Crystal & Space group & System & Method & Largest long-lived d-shell local moment in the paramagnetic state [Bohr magnetons] & Instantaneous d-shell moment (maximum over sites) [Bohr magnetons] & m*/m$_{band}$ \\
\hline
Zr2Ta3Cr & R-3m & -1.2% uniaxial strain along [1-100] & PBEsol+DMFT & 0.640 & 2.047 & 1.157 \\